Simulation summary

At the PBEsol+SOC level, PrOF in P4/nmm, No. 129 shows a magnetic moment per atom of 0.65 μB/atom.
At the DFT-r2SCAN level, Hf₃Zr₄Fe₂ in P1̄, No. 2 shows a magnetic moment per atom of 0.00 μB/atom.